Simulation summary

Within PET-OMat-S (machine-learned potential), Cd3Zn4SSe6 in Cm (uniaxial strain ε = -0.75% along [010]) is found to have a volume of 25.5 Å³/atom.

amorphous Si63Al37 oxynitride with 37% N was studied in r²SCAN+rVV10 (remark: a learned potential made the glass), where its ion-clamped dielectric constant equals 3.14 and its ε(0) equals 7.73.